In₂SiSe₃ (P1̄, triclinic); r2SCAN+rVV10; volume of the unit cell 331.1 Å³; number of atoms in the cell 12; volume per atom 27.59 Å³
NaTlSe₃ (Cmc2₁, orthorhombic); r2SCAN+rVV10; volume of the unit cell 530.8 Å³; number of formula units Z 4
MgCdZnTe₃ (P3m1, trigonal); GGA-PBE; volume of the unit cell (12 atoms) 400.6 Å³
LaAg₂Sn (P6₃/mmc, hexagonal); r²SCAN; volume of the unit cell (Z = 2) 193.3 Å³
SrTiNiAs2 (C2); MACE-MPA-0 (machine-learned potential); volume of the unit cell (30 atoms) 615.5 Å³
ScMgSi (Cmcm, orthorhombic); r²SCAN; volume of the unit cell (Z = 4) 231.5 Å³
InHfTaO₆ (P3̄1c, trigonal); r²SCAN; volume of the unit cell 222.1 Å³; number of formula units Z 2
MnAs₂S₄ (C2/c, monoclinic); r2SCAN+rVV10; volume of the unit cell (Z = 4) 662.2 Å³; volume per atom 23.65 Å³
rock-salt TmAs (Fm-3m); revPBE+D3; volume of the unit cell (Z = 4) 180.2 Å³
rock-salt lanthanum antimonide (Fm3̄m, cubic); r²SCAN; volume of the unit cell (Z = 4) 283.1 Å³; volume per atom 35.39 Å³
ordered MgSn₀.₅Si₀.₅N₂ (I4̄, tetragonal); GGA-PBEsol; volume of the unit cell (16 atoms) 195.3 Å³; volume per atom 12.20 Å³
copper(III) oxide (Fdd2, orthorhombic); r2SCAN+U; volume of the unit cell 394.8 Å³; number of atoms in the cell 40; volume per atom 9.870 Å³
ScCo₆Ge₆ (P6/mmm, hexagonal); r²SCAN; volume of the unit cell (13 atoms) 166.5 Å³
Ta₂Co₃Al₃ (P4mm, tetragonal); MACE-MPA-0 (machine-learned potential); volume of the unit cell 111.1 Å³; number of atoms in the cell 8
RhSnS (P2₁/c, monoclinic); r²SCAN; volume of the unit cell 224.9 Å³; number of formula units Z 4
CsRbPtI6 (F-43m); MACE-MPA-0 (machine-learned potential); volume of the unit cell (36 atoms) 1604 Å³
RuNi4Al5 (P4/mmm); GGA-PBEsol; volume of the unit cell 120.7 Å³; number of atoms in the cell 10
Pt2Si (Fm-3m); r²SCAN; volume of the unit cell (12 atoms) 184.8 Å³
Cd₆S₂SeTe₃ (Cm, monoclinic); Stillinger-Weber (force field); volume of the unit cell (24 atoms) 711.9 Å³; volume per atom 29.66 Å³
C₆H₈In₂O₄ (P1̄, triclinic); rVV10; volume of the unit cell 216.2 Å³; number of formula units Z 1
Ba₂Mg₂Bi₂O (P6₃/mmc, hexagonal); r²SCAN; volume of the unit cell 417.2 Å³; number of atoms in the cell 14
cubic strontium fluoride; PBE0; volume of the unit cell 195.8 Å³; number of formula units Z 4; volume per atom 16.32 Å³
defect chalcopyrite ZnGa2Te4 (I-4); rSCAN; volume of the unit cell (Z = 2) 428.5 Å³
rock-salt CaTe (Fm-3m); GGA-PBEsol; volume of the unit cell (8 atoms) 249.1 Å³